Ru2GaAl (space group P4/mmm)
functional: DFT-r2SCAN
position of the reflectivity dip: 570 nm
reflectance R(λ_dip): 23 %

SrLaAgSe3 (space group Pnma)
functional: r²SCAN+rVV10
mass-specific isochoric heat capacity at 298 K: 0.254 J/g·K

ordered GaP0.75Sb0.25 (space group R3m)
functional: DFT-r2SCAN
lowest ω_opt(Γ) (< 0 if imaginary): 48.32 1/cm
lattice thermal conductivity (κxx + κyy + κzz)/3 at 300 K: 25.11 W/(m·K)
lattice thermal conductivity κ⊥ (normal to c) at 300 K: 29.82 W/(m·K)
lattice thermal conductivity (κxx + κyy + κzz)/3 at 300 K with one isotope per element: 26.05 W/(m·K)

Ta3Nb2W (space group P21/m)
functional: DFT-r2SCAN
mean atomic volume: 17.6 Å³ per atom